First-principles data

At the DFT (PBEsol) level, a neutral vacant Hf site (VHf) in orthorhombic HfTiSi2O8 (C222, no. 21) (periodic cell with 48 atoms) shows a cell spin magnetic moment of 4 Bohr magnetons and a largest on-site spin moment of 0.842 Bohr magnetons.
At the HSE06 hybrid DFT level, Sr at the Ba position (SrBa) in monoclinic BaCeI4 (barium cerium iodide) (C2/c, no. 15) (1 out of 4) shows a cell spin magnetic moment of 5 Bohr magnetons and a largest on-site spin moment of 1.154 Bohr magnetons.
According to OFR2, a neutral Sb interstitial in LaPtSbO6 (P312) (54-atom cell) has a cell spin magnetic moment of 1 Bohr magnetons and a largest on-site spin moment of 0.229 Bohr magnetons.